First-principles data

Calculations on CaO2Zn (space group P3_121) with rigid-ion Morse (force field) yield a cell volume of 166.6 Å³ and a number of formula units Z of 3.

Calculations on Mn5O8 (space group C2/m) with r²SCAN+U yield a cell volume of 273.3 Å³, a number of formula units Z of 2 and a volume per atom of 10.51 Å³.